Calculated properties

DFT (r2SCAN) predicts that orthorhombic Zr3Ti2Rh3 in Immm has a Curie Weiss temperature of 115 K.
HSEsol gives Rb2SbCl6 in P4/mmm a calculated band gap of 0.70 eV.
DFT (r2SCAN) predicts that HfB in Cmcm has a plasma frequency of 5.14 eV, a rms Fermi velocity of 5.80 ×10⁵ m/s, a resistivity times mean free path of 11.2 ×10⁻¹⁶ Ω m², a lowest plasma frequency of 3.61 eV, a highest plasma frequency of 6.98 eV and a resistivity times mean free path along best axis of 6.17 ×10⁻¹⁶ Ω m².
r2SCAN+U gives trigonal KBaVF6 in P3m1 a volume of 14.3 Å³ per atom.
DFT (r2SCAN) gives tetragonal MgPd12Ag3 in P4/mmm a mean Bader charge (Mg) of 1.62 e, a mean Bader charge (Pd) of -0.18 e and a mean Bader charge (Ag) of 0.16 e.
r2SCAN+rVV10 predicts that C12H8CoN8 in P-1 has an elastic constant (C45) of 3.9 GPa, an elastic constant (C46) of -0.3 GPa and an elastic constant (C56) of -0.1 GPa.
hybrid DFT (HSE06) gives trigonal NbW5 in P-3m1 an elastic constant C33 of 488.0 GPa, an elastic constant C44 of 162.4 GPa, a Poisson's ratio (Hill average) of 0.292, a longitudinal speed of sound in a polycrystal of 5.362 km/s, a transverse speed of sound in a polycrystal of 2.907 km/s and an elastic Debye temperature of 382.7 K.
hybrid DFT (HSE06) gives tetragonal VFe2Rh in P4/mmm a calculated band gap of 0.00 eV.
PBEsol+SOC predicts that KLi2Bi in Pmmn has a shear modulus (Hill average) of 9.96 GPa, a Young's modulus (Hill average) of 24.54 GPa, a Poisson's ratio (Hill average) of 0.232, a longitudinal speed of sound in a polycrystal of 2.735 km/s, a transverse speed of sound in a polycrystal of 1.615 km/s and an elastic Debye temperature of 174.4 K.
r2SCAN+U predicts that triclinic NiNb3(PO4)6 in P1 has a mean electron effective mass of 2.40 electron masses.
r2SCAN with HSE06 band edges gives an aluminum atom occupying a titanium lattice site in triclinic Ca4TiN4 in P-1 (growth conditions most conducive to defect formation) a formation energy with Fermi level at valence band top (charge +3) of 0.98 eV, a formation energy with Fermi level at valence band top (charge +2) of 0.68 eV, a formation energy with Fermi level at valence band top (charge 0) of 1.13 eV and a formation energy with Fermi level at valence band top (charge -1) of 1.81 eV.
r2SCAN+U gives tetragonal Ca2NiO4 in I4/mmm a plasma frequency of 2.29 eV, a rms Fermi velocity of 2.11 ×10⁵ m/s, a resistivity times mean free path of 25.5 ×10⁻¹⁶ Ω m², a lowest plasma frequency of 1.73 eV, a highest plasma frequency of 2.52 eV and a resistivity times mean free path along best axis of 25.1 ×10⁻¹⁶ Ω m².
DFT (r2SCAN) predicts that monoclinic SrTh(PO4)2 in C2 has a nearest neighbours (P–O) of 1.51 Å, a nearest neighbours (Th–O) of 2.37 Å and a nearest neighbours (Sr–O) of 2.56 Å.
DFT (r2SCAN) gives ZrPdAl2 in Pnma an electrons per atom (filled shells, Zr 4d) of 3.1, a band centre from the Fermi level (filled shells, Zr 4d) of -2.28 eV, an electrons per atom (filled shells, Pd 4d) of 9.3, a band centre from the Fermi level (filled shells, Pd 4d) of -4.16 eV, an electrons per atom (filled shells, Al 3p) of 2.3 and a band centre from the Fermi level (filled shells, Al 3p) of -3.38 eV.
DFT (r2SCAN) gives trigonal Cr2S3 an electron density of states mass of 0.91 m_e, an effective density of conduction states at 300 K of 2.2e+19 per cm³, a distance to the next conduction band of its spin of 0.00 eV, a distance to the conduction bottom of the other spin of 0.50 eV, a hole mass of 1.6 m_e and a hole density of states mass of 4.2 m_e.
r2SCAN+D3(BJ) gives triclinic ordered TiS2Br1.5Cl0.5 in P1 (at the lattice parameters of Hf2S4Br3Cl) a lowest optical phonon at the zone centre (negative if imaginary) of 70.34 cm⁻¹.